Al<sub>3</sub>N<sub>4</sub>Sc [P-43m]
functional: PBEsol
unit cell volume: 90.92 Å³
number of formula units Z: 1